Computed values

With r2SCAN+rVV10, we obtain for tetragonal Cu₂LaO₄S₂Sb₂ in I4/mmm a λ_dip (reflectance) of 490 nm and a reflectance at the dip of 20 %. With r²SCAN, we obtain for the hexagonal As₂BaCa (112̄0) surface in P6̄m2 (film 9.5 angstroms in thickness) a work function of 2.57 eV. Calculations on orthorhombic Ba₃Ga₂N₄ in Pnna (for T = 600 K) with r²SCAN yield a lattice thermal conductivity along the a axis within a single 100 nm grain of 0.93 W/(m·K), an intragranular κ_lat along the b axis (grain size 100 nm) of 1.8 W/(m·K) and a grain-interior phonon thermal conductivity parallel to c at 100 nm grain size of 0.82 W/(m·K). Calculations on rhombohedral Cr₃V₄ in R3̄m with r²SCAN yield an Im ε_inter at ħω = 0.5 eV of 99, an Im ε_inter at ħω = 0.75 eV of 39, an Im ε_inter at ħω = 1 eV of 43, an Im ε_inter at ħω = 1.25 eV of 37, an Im ε_inter at ħω = 1.5 eV of 32 and an Im ε_inter at ħω = 2 eV of 31. Calculations on the monoclinic FeIn₃Rh₆ (201̄) surface in P2₁/m with r²SCAN yield a work function of 4.50 eV. With r2SCAN+rVV10 with HSE06 band edges, we obtain for I4/mmm Sr2ZnN2(001) on Fd-3m Ge(100) a valence band offset Ev(Sr₂ZnN₂) − Ev(Ge) of -1.78 eV and a conduction band offset Ec(Sr₂ZnN₂) − Ec(Ge) of -0.827 eV. Calculations on trigonal CaCl₆KV in P3̄1c with r2SCAN+U+rVV10 yield a V–Cl nearest-neighbor distance of 2.40 angstrom, a Ca–Cl nearest-neighbor distance of 2.72 angstrom and a K–Cl nearest-neighbor distance of 3.07 angstrom. Calculations on orthorhombic GaMg₁₄Ni in Amm2 with r²SCAN yield an EFG Vzz (Ni) of -0.72 ×10²¹ V/m², a quadrupole asymmetry parameter for nickel of 0.26, a Ni quadrupolar coupling constant CQ (absolute value) of 2.84 MHz, a highest NQR transition frequency for Ni of 1.44 MHz, an EFG Vzz (Ga) of -1.97 ×10²¹ V/m² and a quadrupole asymmetry parameter for gallium of 0.85.